1. Sb2Te2O7 (C2/m): BEEF-vdW conventional cell volume 392.3 Å³, number of atoms in the cell 22
2. orthorhombic LaCe₂Rh₂Pd₂Si₄ (Immm): r2SCAN conventional cell volume (22 atoms) 429.4 Å³
3. cubic Hf₆Al₆N (Fd-3m): r2SCAN conventional cell volume (Z = 8) 1782 Å³
4. rhombohedral Ti₃Mo₃Sb₂ (R32): rVV10 conventional cell volume (hexagonal axes) 413.3 Å³, number of formula units Z 3
5. triclinic RbGeTaS₅ (P-1): r²SCAN+rVV10 conventional cell volume 396.2 Å³, number of atoms in the cell 16
6. orthorhombic In₂BiSbO₈ (Immm): vdW-DF-C09 conventional cell volume (24 atoms) 320.9 Å³
7. rhombohedral NaFePdF₆ (R3): r²SCAN+U conventional cell volume (hexagonal axes) 378.5 Å³, number of atoms in the cell 27
8. orthorhombic CoNiB (Fmmm): r²SCAN+rVV10 conventional cell volume (24 atoms) 204.5 Å³
9. tetragonal NbFeCo₃Cu₃ (P-4m2): PBEsol conventional cell volume 92.75 Å³, number of atoms in the cell 8
10. triclinic KC₄N₃ (P-1): r2SCAN conventional cell volume 286.2 Å³, number of atoms in the cell 16
11. hexagonal ThCu₂ (P6/mmm): r2SCAN conventional cell volume 57.57 Å³, number of atoms in the cell 3
12. tellurantimony (Sb₂Te₃): vdW-DF3-opt2 conventional cell volume (hexagonal axes) 488.0 Å³, number of formula units Z 3